According to DFT-HSE06, a pair made of a boron-for-silicon substitution and a carbon-for-nitrogen substitution in beta-silicon nitride has a net magnetic moment of the defect with charge +2 of 0 μ_B, a net magnetic moment of the defect with charge +1 of 1 μ_B, a net magnetic moment of the defect with charge 0 of 0 μ_B, a net magnetic moment of the defect with charge -1 of 1 μ_B and a net magnetic moment of the defect with charge -2 of 0 μ_B. According to DFT-HSE06, Zn on Ga's site in beta-Ga2O3 (C2/m) has a net magnetic moment of the defect with charge +1 of 2 μ_B, a net magnetic moment of the defect with charge 0 of 1 μ_B and a net magnetic moment of the defect with charge -1 of 0 μ_B.